DFT results

With DFT (r2SCAN), we obtain for cubic antiperovskite Na3OI a volumetric mass density of 3.46 g/cm3, an E_hull (compound itself excluded from the hull) of -1 meV/atom and a cohesive energy of 2.89 eV per atom.
As measured, Al2CaO4 (P21/c) has a density of 2.98 g/cm³ (printed as relative density). Calculations on Al2CaO4 (P21/m, No. 11) with DFT (r2SCAN) yield a volumetric mass density of 3.64 g/cm3, an E_hull (compound itself excluded from the hull) of -13 meV/atom and a cohesive energy of 6.27 eV per atom.
Calculations on TlIr2Sc4 (R-3m, No. 166) with DFT (r2SCAN) yield a volumetric mass density of 9.027 g/cm3, an average nearest-neighbor distance ⟨d_NN⟩ of 2.736 Å, an a of 4.671 Å, a lattice parameter c of 22.45 Å and an average Tl-site bond length (14 nearest neighbors) of 3.092 Å.
In the lab, RbN3 (I4/mcm) shows a density of 2.79 g/cm³. Calculations on alpha-RbN3 (spin polarisation off) with DFT (r2SCAN) yield a volumetric mass density of 2.84 g/cm3 and a cohesive energy of 3.96 eV per atom.
With DFT (r2SCAN), we obtain for Ag4HgI6 (Cc) a volumetric mass density of 5.68 g/cm3, an E_hull (compound itself excluded from the hull) of 12 meV/atom and a cohesive energy of 2.09 eV per atom.
With r2SCAN+rVV10, we obtain for Si0.53La0.3Hf0.17O1.85 glass (remark: a learned potential made the glass) a gravimetric density of 4.780 g/cm3, a tensile modulus of 78.382 GPa, an avg. CN of cations of 5.280, a mean nearest-neighbour bond distance of 2.076 Å and a formation energy per atom (E_form) of -3.358 eV per atom.
Calculations on AgZnPd6Fe4 (I4/mmm, No. 139) with DFT (r2SCAN) yield a volumetric mass density of 10.11 g/cm3, an average nearest-neighbor distance ⟨d_NN⟩ of 2.664 Å, an a of 3.905 Å, a lattice parameter c of 22.29 Å, a mean bond length at the Zn site for 12-fold coordination of 2.769 Å and a mean bond length at the Ag site for 12-fold coordination of 2.769 Å.
With DFT (r2SCAN), we obtain for Ga7MnAg8O8SeS7 (P1, No. 1) a volumetric mass density of 5.12 g/cm3, an E_hull (compound itself excluded from the hull) of 120 meV/atom and a cohesive energy of 3.87 eV per atom.
Calculations on LiCuAl2Te4 (I-4) with r2SCAN+rVV10 yield a volumetric mass density of 4.69 g/cm3, an E_hull (compound itself excluded from the hull) of 10 meV/atom and a cohesive energy of 3.51 eV per atom.
With r2SCAN+rVV10, we obtain for Ag2CdSnSeS3 (Cm) a volumetric mass density of 5.18 g/cm3, an E_hull (compound itself excluded from the hull) of 23 meV/atom and a cohesive energy of 3.30 eV per atom.
With DFT (r2SCAN), we obtain for Sn4ZnIr3La2 (P-4m2, No. 115) a volumetric mass density of 10.4 g/cm3.
With DFT (r2SCAN), we obtain for Al8IrNi8Si2 (R-3m, No. 166) a volumetric mass density of 6.68 g/cm3, an E_hull (compound itself excluded from the hull) of 25 meV/atom, a cohesive energy of 4.99 eV per atom and an electronic DOS g(E_F) of 0.27 per eV per atom.
With DFT (r2SCAN), we obtain for AlB (R-3m, No. 166) a volumetric mass density of 2.98 g/cm3, an E_hull (compound itself excluded from the hull) of 55 meV/atom, a cohesive energy of 4.88 eV per atom and an electronic DOS g(E_F) of 0.18 per eV per atom.
With DFT (r2SCAN), we obtain for FeCo2Sn3 (Cmmm) a volumetric mass density of 8.39 g/cm3, an E_hull (compound itself excluded from the hull) of 131 meV/atom, a cohesive energy of 3.93 eV per atom and an electronic DOS g(E_F) of 0.39 per eV per atom.
As measured, As2O5 (P212121) has a cohesive energy of 4.32 eV per atom. As measured, As2O5 (phase not stated) has a density of 4.32 g/cm³ (described as amorphous powder). Calculations on As2O5 (P212121, No. 19) with DFT (r2SCAN) yield a volumetric mass density of 4.45 g/cm3, an E_hull (compound itself excluded from the hull) of -144 meV/atom and a cohesive energy of 4.06 eV per atom.
Calculations on LaGeSe4 (P21/m, No. 11) with r2SCAN+D4 yield a volumetric mass density of 5.92 g/cm3 and an electronic DOS g(E_F) of 0.249 per eV per atom.